Calculations on the (010) surface of CsB9H14 in P-1, No. 2 (top layer H, then BH2, from the bulk band edges) with HSE yield a CBM depth below vacuum of 1.52 eV. With HSE12s, we obtain for the (11-20) surface of CdAlSbSe in R3m, No. 160 (thickness t = 19.5 Å) a CBM depth below vacuum of 3.87 eV. With r²SCAN, we obtain for the (001) surface of Mg2OS in Pmmn, No. 59 (top layer MgS, then O, from the bulk band edges) a CBM depth below vacuum of 1.58 eV. With HSE, we obtain for the (11-20) surface of La3AgSiS7 in P63 (ending in half a plane of Ag2Si2S2 over S, from the bulk band edges) a CBM depth below vacuum of 3.42 eV. As measured, SiC (6H, P63mc) has a surface electron affinity of 3.8 eV. With r²SCAN, we obtain for the (10-10) surface of 14H-SiC in P3m1 (ending in Si2C2 (out of Si5C5) over Si4C4 (out of Si5C5) and Si4C4, from the bulk band edges) a CBM depth below vacuum of 3.75 eV. Calculations on the (10-11) surface of rhombohedral YOF in R-3m, No. 166 (top layer F, then Y, from the bulk band edges) with r²SCAN yield a CBM depth below vacuum of 1.98 eV. With LDA, we obtain for the (100) surface of BaMg2As2 in I4/mmm, No. 139 (thickness t = 4.3 Å) a CBM depth below vacuum of 2.83 eV. With r2SCAN+U, we obtain for the (101) surface of MgNiSnO4 in Imma (ending in half a plane of Ni over Mg, from the bulk band edges) a CBM depth below vacuum of 2.19 eV. Calculations on the (001) surface of scheelite-type RbReO4 (thickness t = 13.0 Å) with BEEF-vdW yield a CBM depth below vacuum of 3.41 eV. With r2SCAN+U, we obtain for the (10-11) surface of Sr6Ni5O15 in R32 (ending in O over SrO, from the bulk band edges) a CBM depth below vacuum of 3.60 eV. Calculations on the (11-23) surface of huntite (CaMg3(CO3)4) (top layer O, then 2 O and C, from the bulk band edges) with HSE yield a CBM depth below vacuum of 0.76 eV. With r²SCAN, we obtain for the (11-20) surface of Sc6WO12 in R-3 (ending in Sc over O, O, Sc and O, from the bulk band edges) a CBM depth below vacuum of 1.67 eV. With HSE, we obtain for the (0001) surface of PbSnTe2 in R-3m, No. 166 (top layer half a layer of Sn, then Te, from the bulk band edges) a CBM depth below vacuum of 3.68 eV. Calculations on the (01-12) surface of 9R-CsNiF3 (top layer half a layer of F, then Cs, from the bulk band edges) with r2SCAN+U yield a CBM depth below vacuum of 1.68 eV. Calculations on the (001) surface of LuNbO4 in C2/m, No. 12 (thickness t = 6.7 Å) with HSE yield a CBM depth below vacuum of 3.26 eV. With HSE, we obtain for the (01-12) surface of K2SrCr2O8 in R-3m, No. 166 (top layer O, then K, from the bulk band edges) a CBM depth below vacuum of 3.52 eV.